Simulation summary

| crystal | space group | functional | result |
|---|---|---|---|
| Hf4S7Se | R3m | PET-MAD-S 1.6 (machine-learned potential) | cell volume V (hexagonal axes) 844.8 Å³; number of atoms in the cell 36 |
| CaRhSb2 | R3m, #160 | r2SCAN | volume of the unit cell (hexagonal axes, Z = 3) 296.4 Å³; volume per atom 24.70 Å³ |